DFT results

RhHg2 [P4/mmm]; DFT-r2SCAN; ω_p 5.34 eV; rms electron group velocity at E_F 8.80 ×10⁵ m/s; figure of merit ρ_0λ 15.5 ×10⁻¹⁶ Ω m²; minimum plasma frequency 4.74 eV; maximum plasma frequency 5.62 eV; figure of merit ρλ along the optimal transport axis 14.3 ×10⁻¹⁶ Ω m²
tetragonal Y₂Au₂Pb [#136]; DFT-r2SCAN; DOS at the Fermi level (SOC included) 0.28 per eV per atom